[r²SCAN] trigonal BeZrN2 [P3m1]: total magnetic moment = 0.00 μB per formula unit